Simulation summary

AlB2-type B₂Pu [P6/mmm], N_{B}, 1 of 24 replaced / SevenNet-l3i5 (machine-learned potential) (remark: not the ground state) / substitutional energy -0.26 eV
KRb2Cu3P2 [R-3m] / r2SCAN+rVV10 / reciprocal of the direction-averaged inverse hole effective mass 1.167 m_0
Mn₂Pd₃O₈ (manganese palladium oxide) [C2/m] / r2SCAN+U / Pd–O nearest-neighbor distance 1.98 Å / Mn–O nearest-neighbor distance 2.01 Å
C₆H₈FeN₁₀O₂S₂ [C2/c] / r2SCAN+rVV10 / O–H nearest-neighbor distance 0.98 Å / C–H nearest-neighbor distance 1.08 Å / C–N nearest-neighbor distance 1.18 Å / NN N–N separation 1.27 Å / C–S nearest-neighbor distance 1.61 Å / Fe–N nearest-neighbor distance 2.02 Å
BPPt₄ [P4/mmm] / SevenNet-l3i5 (machine-learned potential) / lowest ω_opt(Γ) (< 0 if imaginary) -41.88 cm⁻¹
antiperovskite HLi₃Te / r2SCAN / convex hull distance ΔE_hull 29 meV/atom / cohesive energy (E_coh) 2.74 eV per atom / mass density 3.36 g/cm3 / formation energy per atom including spin-orbit coupling -0.871 eV per atom
CaFeOS [Cmc2₁] / PBEsol / enthalpy of formation -1.62 eV per atom
Rb₂CoPt₂Se₄ (rubidium cobalt platinum selenide) [C2/m] / r2SCAN+rVV10 / Vzz(Rb) -3.81 ×10²¹ V/m² / ηQ(Rb) 0.09 / magnitude of the Rb quadrupole coupling constant 12.3 MHz / maximum rubidium nuclear quadrupole resonance (NQR) frequency 6.16 MHz / Vzz(Co) 10.4 ×10²¹ V/m² / ηQ(Co) 0.43
GeO₄Si [I4̄] / r2SCAN shifted to the HSE06 gap / refractive index perpendicular to the c axis at 589 nm 1.54 / index of refraction along c at a wavelength of 589 nm 1.53
β-Ga₂O₃, Co_{Ga}, 4i site, fractional coordinates 0.34, 0, 0.19, growth regime where this defect forms most readily / r2SCAN with HSE06 band edges / formation energy at the VBM for charge state +1 -1.00 eV / formation energy at the VBM for charge state 0 0.41 eV / formation energy at the VBM for charge state -1 3.62 eV
C10H8AgN3O2 [P2/c] / r2SCAN+rVV10 / elastic stiffness C44 3.4 GPa / elastic stiffness C55 12.0 GPa / elastic stiffness C66 3.0 GPa / elastic stiffness C15 0.0 GPa / elastic stiffness C25 3.4 GPa / elastic stiffness C35 34.8 GPa
half-Heusler AsIrZr / r2SCAN / DOS effective mass md* of the conduction band 0.12 m_0 / NC (300 K) 1e+18 cm⁻³ / splitting between the lowest and second-lowest conduction bands 2.07 eV / hole eff. mass 0.50 m_0 / hole DOS mass mdh 1.8 m_0 / Nv at 300 K 6.2e+19 cm⁻³